compound	space group	system	functional	theoretical direct band gap [eV]
triclinic C9H5F3MoO3	P1, no. 1	pressure: 2 GPa	DD-r2SCANH	5.771